Calculated properties

[r²SCAN+U] BaCoTeO6 (space group C2), at 300 K: cubic forces at classical thermal displacements percent of harmonic = 15, four phonon percent of heat carrying phonons scattering = 5, tunnelling percent of conductivity = 3
[r²SCAN+U+rVV10] Cu5MgCl12 (space group C2/m): volume = 21.2 Å³ per atom
[HSE06 with spin–orbit coupling] tetragonal CuBe2GaSe4 (copper beryllium gallium selenide) (space group I-42m, #121), hole carriers: highest power factor over relaxation time (300 K) = 9.1 ×10¹⁰ W/(m K² s), highest power factor over relaxation time (600 K) = 34 ×10¹⁰ W/(m K² s), highest power factor over relaxation time (900 K) = 64 ×10¹⁰ W/(m K² s)
[HSE06 with spin–orbit coupling] monoclinic CdAl4O7 (cadmium aluminum oxide) (space group C2/c, #15), electrons as charge carriers: Seebeck coefficient at 300 K (doping 1e+18 per cm³) = -381 μV/K, Seebeck coefficient at 300 K (doping 1e+19 per cm³) = -192 μV/K, Seebeck coefficient at 300 K (doping 1e+20 per cm³) = -59 μV/K
[HSE06 with spin–orbit coupling] CuInSnS4 thiospinel (space group Imma, #74), electrons as charge carriers: Seebeck coefficient at 900 K (doping 1e+18 per cm³) = -581 μV/K, Seebeck coefficient at 900 K (doping 1e+19 per cm³) = -387 μV/K, Seebeck coefficient at 900 K (doping 1e+20 per cm³) = -199 μV/K, Seebeck coefficient at 900 K (doping 1e+21 per cm³) = -63 μV/K
[AFQMC on the volume (with the RPA's size correction)] orthorhombic Li5AlH8 (lithium aluminum hydride) (space group Cmmm, #65): volume by AFQMC = 8.98 Å³ per atom, correction by AFQMC to the volume = -1.0 %
[SevenNet-l3i5 (machine-learned potential)] cubic LiCu2F4 (lithium copper fluoride) (space group Fd-3m, #227) (remark: without LO-TO splitting): highest zone-center phonon frequency = 392 cm⁻¹
[r²SCAN+rVV10] rhombohedral Na2ReBr6 (sodium rhenium bromide) (space group R-3, #148): elastic constant (C11) = 33.9 GPa, elastic constant (C12) = 12.1 GPa, elastic constant (C13) = 7.4 GPa, elastic constant (C33) = 20.3 GPa, elastic constant (C44) = 7.4 GPa, elastic constant (C14) = 0.3 GPa
[TM] A15 Nb3Rh: calculated band gap = 0.00 eV [experiment: band gap = 0 eV (A15, a metal, no gap)]
[r²SCAN+rVV10 with HSE06 band edges] tetragonal AgGaSe2(101)/B3 AlSb(110) heterointerface: valence offset (film less substrate) = -0.54 eV, conduction offset (film less substrate) = -0.70 eV
[r²SCAN+rVV10] orthorhombic BaCuSb3 (barium copper antimonide) (space group Cmcm, #63): density = 6.78 g/cm³
[DFT-r2SCAN] antiperovskite Mn4N: net magnetic moment = 1.16 μB per atom [experiment: saturation moment per atom = 0.2 μB (0 K)]